Q: What does r²SCAN+rVV10 give for monoclinic Rb3LiBe4As4 (P2_1/m)?
A: The volume of the unit cell is 600.5 Å³, the number of atoms in the cell is 24 and the volume per atom is 25.02 Å³.

Task: estimate the r2SCAN meta-GGA result for tetragonal SrAuH (P4/nmm).
Answer: volume of the unit cell (Z = 2) 122.5 Å³

Task: estimate the r2SCAN meta-GGA result for monoclinic Pd2AuIn4 (C2/m).
Answer: volume of the unit cell (14 atoms) 301.9 Å³

Task: estimate the SevenNet-0 (machine-learned potential) result for Zr2CO (R-3m).
Answer: volume of the unit cell (hexagonal axes, Z = 3) 153.0 Å³

Task: estimate the PET-OMat-S (machine-learned potential) result for cubic Lu4Pd3PtBi4 (P-43m).
Answer: volume of the unit cell 295.4 Å³ and number of formula units Z 1

Task: estimate the r²SCAN+D4 result for rhombohedral Bi4Se3 (R-3m).
Answer: volume of the unit cell (hexagonal axes, Z = 6) 1309 Å³

Task: estimate the DFT (PBEsol) result for TiCu7Au2 (C2/m).
Answer: volume of the unit cell (20 atoms) 260.0 Å³ and volume per atom 13.00 Å³

Q: What does r2SCAN meta-GGA give for orthorhombic Na2CuP (Cmcm)?
A: The volume of the unit cell is 308.6 Å³, the number of atoms in the cell is 16 and the volume per atom is 19.29 Å³.